Calculated properties

When CaMnRhSi2 (space group I-4m2) is calculated with r2SCAN, the mean Ca Bader volume is 12.8 Å³, the mean Mn Bader volume is 13.0 Å³, the mean Rh Bader volume is 20.9 Å³ and the mean Si Bader volume is 18.2 Å³. When MgTi2Pt3 (space group Cmmm) is calculated with r2SCAN, the mean Mg Bader volume is 5.1 Å³, the mean Ti Bader volume is 9.7 Å³ and the mean Pt Bader volume is 22.7 Å³. When LiV₂Se₄ (space group C2/m) is calculated with r2SCAN, the mean Li Bader volume is 3.7 Å³, the mean V Bader volume is 10.1 Å³ and the mean Se Bader volume is 29.5 Å³. We ran r2SCAN on BaIn (space group Pmma) and found that its mean Ba Bader volume is 30.9 Å³ and its mean In Bader volume is 43.3 Å³.